## cubic CaCeH₆Re in F4̄3m
r2SCAN results
highest pure quadrupole resonance frequency of hydrogen: 0.047 MHz